DFT results

r2SCAN+rVV10 predicts that Cu2MgGeSe4 in I-42m has a net moment of 0.00 μB/formula unit. PBE predicts that Zr5RhSb3 in P63/mcm has a net moment of 0.00 μB/formula unit. LDA predicts that MoVS2Se2 in P3m1 has a net moment of 0.40 μB/formula unit. HSE06 predicts that Fe2O(PO4) in C2/c has a net moment of 0.00 μB/formula unit.